{"compound": "In3MgSr", "space_group": "No. 119", "method": "MACE-MPA-0 (machine-learned potential)", "unit-cell volume [Å³]": 287.0, "number of atoms in the cell": 10}
{"compound": "AlTl2La3", "space_group": "No. 12", "method": "PET-OMat-S (machine-learned potential)", "volume of the conventional unit cell (Z = 2) [Å³]": 365.7}